- CaHfAs2 (space group R-3m, no. 166): r²SCAN energy above hull (E_hull) 0.0 meV per atom, cohesive energy 4.90 eV/atom, density of states at the Fermi level 0.11 per eV per atom, unrenormalised electronic heat capacity coefficient 1.00 mJ/(mol K²), crystallographic density Dx 6.72 g/cc, formation energy per atom including spin-orbit coupling -1.358 eV/atom
- La4MgIn (space group C2/m): r²SCAN energy above hull (E_hull) 43 meV per atom, cohesive energy 3.57 eV/atom, density of states at the Fermi level 0.89 per eV per atom, unrenormalised electronic heat capacity coefficient 12.54 mJ/(mol K²), crystallographic density Dx 5.85 g/cc
- NiPd2CuSn4 (space group C2/m, no. 12): PBEsol+DMFT electronic specific heat coefficient Cel/T 8.472 mJ/(mol K²)
- Mo3FeAl2C2 (space group Cm, no. 8): PBEsol+DMFT electronic specific heat coefficient Cel/T 11.920 mJ/(mol K²)
- Ni2RhPt3 (space group P4/mmm, no. 123): r²SCAN energy above hull (E_hull) 11 meV per atom, cohesive energy 5.39 eV/atom, density of states at the Fermi level 0.99 per eV per atom, unrenormalised electronic heat capacity coefficient 13.98 mJ/(mol K²), crystallographic density Dx 16.34 g/cc, formation energy per atom including spin-orbit coupling -0.088 eV/atom
- V5P2N (space group Pbam, no. 55): r²SCAN energy above hull (E_hull) 24 meV per atom, cohesive energy 5.34 eV/atom, density of states at the Fermi level 0.49 per eV per atom, unrenormalised electronic heat capacity coefficient 9.20 mJ/(mol K²), crystallographic density Dx 6.01 g/cc
- CrTe3 (space group P-1): r2SCAN+rVV10 energy above hull (E_hull) 127 meV per atom, cohesive energy 2.98 eV/atom, density of states at the Fermi level 0.21 per eV per atom, unrenormalised electronic heat capacity coefficient 2.04 mJ/(mol K²), crystallographic density Dx 6.19 g/cc, formation energy per atom including spin-orbit coupling -0.158 eV/atom
- LaNiCuAl (space group R3m, no. 160): r²SCAN energy above hull (E_hull) 23 meV per atom, cohesive energy 4.44 eV/atom, density of states at the Fermi level 0.65 per eV per atom, unrenormalised electronic heat capacity coefficient 6.16 mJ/(mol K²), crystallographic density Dx 6.23 g/cc
- ZrTa5Ru6 (space group P2/m, no. 10): r²SCAN energy above hull (E_hull) 58 meV per atom, cohesive energy 7.36 eV/atom, density of states at the Fermi level 0.62 per eV per atom, unrenormalised electronic heat capacity coefficient 17.6 mJ/(mol K²), crystallographic density Dx 13.9 g/cc, formation energy per atom including spin-orbit coupling -0.427 eV/atom
- IrPt5Ni3 (space group P31m, no. 157): PBEsol+DMFT electronic specific heat coefficient Cel/T 50.058 mJ/(mol K²)
- DyCo6Ge6 (space group P6/mmm, no. 191): r²SCAN energy above hull (E_hull) 78 meV per atom, density of states at the Fermi level 0.23 per eV per atom, unrenormalised electronic heat capacity coefficient 7.2 mJ/(mol K²), crystallographic density Dx 9.14 g/cc, total magnetic moment without the 4f contribution 0.00 μB per formula unit
- HfSnSe4 (space group C2/m, no. 12): r2SCAN+rVV10 vibrational entropy at 50 K 40.2 J/(mol K), vibrational entropy at 100 K 100.2 J/(mol K), vibrational entropy at 200 K 187.8 J/(mol K), vibrational entropy at 298 K 244.2 J/(mol K), vibrational entropy at 600 K 346.8 J/(mol K), vibrational entropy at 1000 K 422.4 J/(mol K)